Calculated properties

r2SCAN+rVV10 gives ordered AgInTe1.5S0.5 in No. 5 (at 300 K) a median mean free path (MFP) of heat-conducting phonons of 34 nm, a median velocity of the phonons responsible for heat conduction of 1.5 km/s and a median τ of heat-carrying phonons of 21 ps.
r2SCAN+rVV10 predicts that SiS2-type BeCl2 (at 600 K) has a median mean free path (MFP) of heat-conducting phonons of 3.2 nm, a median velocity of the phonons responsible for heat conduction of 4.0 km/s and a median τ of heat-carrying phonons of 0.91 ps.
r2SCAN+U gives MnMgGe2O6 in No. 15 (at 600 K) a median mean free path (MFP) of heat-conducting phonons of 20 nm, a median velocity of the phonons responsible for heat conduction of 3.3 km/s and a median τ of heat-carrying phonons of 5.0 ps.
DFT-r2SCAN gives RhGaSr3O6 in No. 167 (at 300 K) a median mean free path (MFP) of heat-conducting phonons of 20 nm, a median velocity of the phonons responsible for heat conduction of 3.2 km/s and a median τ of heat-carrying phonons of 5.2 ps.
DFT-r2SCAN predicts that TiEuO3Cl in No. 12 (at 300 K) has a median mean free path (MFP) of heat-conducting phonons of 19 nm, a median velocity of the phonons responsible for heat conduction of 2.6 km/s and a median τ of heat-carrying phonons of 7.3 ps.
r2SCAN+rVV10 gives Sr3As2 in No. 164 (at 300 K) a median mean free path (MFP) of heat-conducting phonons of 8.3 nm, a median velocity of the phonons responsible for heat conduction of 2.5 km/s and a median τ of heat-carrying phonons of 3.0 ps.
DFT-r2SCAN predicts that SrGa2P4O14 in No. 2 (at 600 K) has a median mean free path (MFP) of heat-conducting phonons of 3.2 nm, a median velocity of the phonons responsible for heat conduction of 2.7 km/s and a median τ of heat-carrying phonons of 1.3 ps.
DFT-r2SCAN gives B11 TiAu in P4/nmm (at 300 K) a median mean free path (MFP) of heat-conducting phonons of 58 nm, a median velocity of the phonons responsible for heat conduction of 1.9 km/s and a median τ of heat-carrying phonons of 29 ps.